First-principles data

We ran HSE06 on Hg$_3$CdMgTe$_5$ in No. 160 and found that its theoretical lowest direct band-gap energy E$_{dir}$ is 0.576 eV.

We ran PBEsol on Al$_2$NiIr$_2$MnSc$_2$ in No. 115 and found that its formation energy per atom is -0.68 eV atom⁻¹.

When Pd$_{20}$Sr$_3$P$_6$ in No. 225 is calculated with r2SCAN, the bare intraband plasma frequency ħω_p is 2.71 eV, the first (lowest) plasmon energy is 15.77 eV, the plasmonic FOM (−Re ε/Im ε) at 633 nm is 0.20, the opaque-surface solar absorptance α$_{sol}$ is 44 %, the daylight transmission at 10 nm thickness is 35 % and the average imaginary part of the interband relative permittivity (800–2500 nm) is 37.

When Nb$_2$Bi$_2$RaO$_9$ in No. 42 is calculated with r2SCAN, the theoretical min. direct gap is 3.02 eV and the theoretical SOC-corrected band gap is 2.67 eV.